trigonal Li3PrBi2(0001) surface (space group #164), terminated by half a plane of Li, with Li and Bi beneath
functional: r²SCAN
tensile surface stress τ averaged over in-plane directions: 0.0 N/m